Simulation summary

When rhombohedral Ni3PdGa3Al (space group R3) is calculated with r2SCAN, the ρ × λ (worst axis) is 22.0 ×10⁻¹⁶ Ω m².

When trigonal Zr2Ni4ZnAl (space group P-3m1) is calculated with r2SCAN, the ρ × λ (worst axis) is 11.8 ×10⁻¹⁶ Ω m².

When orthorhombic Ta6Mn5Fe (space group Immm) is calculated with r2SCAN, the ρ × λ (worst axis) is 21.6 ×10⁻¹⁶ Ω m².

We ran r2SCAN on tetragonal SrMgZnSn2 (space group I-4m2) and found that its ρ × λ (worst axis) is 42.3 ×10⁻¹⁶ Ω m².

When VPd2Pt6 (space group C2/m) is calculated with r2SCAN, the ρ × λ (worst axis) is 15.3 ×10⁻¹⁶ Ω m².

When tetragonal Mg6Rh2Ag (space group P42/mnm) is calculated with r2SCAN, the ρ × λ (worst axis) is 16.3 ×10⁻¹⁶ Ω m².